{"compound": "CaSn2O4", "space_group": "Imma", "system": "holes", "method": "HSE06 with spin–orbit coupling", "Seebeck coefficient at 600 K (doping 1e+18 per cm³) [μV/K]": 644, "Seebeck coefficient at 600 K (doping 1e+19 per cm³) [μV/K]": 446, "Seebeck coefficient at 600 K (doping 1e+20 per cm³) [μV/K]": 254, "Seebeck coefficient at 600 K (doping 1e+21 per cm³) [μV/K]": 96}
{"compound": "RbK2H3", "space_group": "Immm", "method": "PET-MAD-S 1.6 (machine-learned potential)", "lowest optical phonon at the zone centre (negative if imaginary) [cm⁻¹]": -239.4}
{"compound": "face-centered cubic Pt(100) on anosovite-type Ta3N5(001), fit 3", "method": "r2SCAN+rVV10", "shortest distance across [Å]": 2.01, "interface dipole [eV]": 1.80}
{"compound": "Ba2RhPd3Bi4", "space_group": "P-4m2", "method": "r2SCAN+rVV10", "nearest neighbours (Pd–Bi) [Å]": 2.75, "nearest neighbours (Rh–Bi) [Å]": 2.75, "nearest neighbours (Ba–Rh) [Å]": 3.59}
{"compound": "olivine cobalt orthosilicate", "method": "vdW-DF2", "spin moment of Co [μB]": 2.47, "expt.": "ordered moment 3.3 μB (olivine, for Co, neutron diffraction)"}
{"compound": "Tl(0001)/V-terminated aluminium diboride-type VB2(0001) interface", "method": "r2SCAN+rVV10", "work of separation [J/m²]": 2.54, "work of adhesion (at most twice the metal's surface energy) [J/m²]": 0.94, "contact angle [degrees]": 0, "spacing [Å]": 2.41}
{"compound": "ZrFe6Ge4Si2", "space_group": "P6/mmm", "method": "DFT-LDA", "remark": "doubtful", "density of states within about 0.4 eV of the Fermi level [states/eV per atom]": 0.954, "largest spin moment on one atom [μB]": 1.276}
{"compound": "La2Mg6Zn3", "space_group": "P-62m", "method": "r2SCAN meta-GGA", "resistivity times mean free path along worst axis [×10⁻¹⁶ Ω m²]": 27.6}
{"compound": "AgAu2Zn4", "space_group": "P21/m", "method": "r2SCAN meta-GGA", "formation energy [eV/atom]": -0.10}
{"compound": "Be4Se3S", "space_group": "P63mc", "method": "HSE06 hybrid DFT", "formation energy [eV/atom]": -0.99}
{"compound": "LiHo3Ge2O8F2", "space_group": "C2/c", "system": "O-site Cl (Cl_O), 8f (0.16, 0.43, 0.37), growth conditions giving the lowest defect formation energy", "method": "r2SCAN with HSE06 band edges", "formation energy with Fermi level in mid gap [eV]": 1.70}
{"compound": "WMoRuPt", "space_group": "Pmmm", "method": "PET-OMAD-S (machine-learned potential)", "formation energy [eV/atom]": -0.17}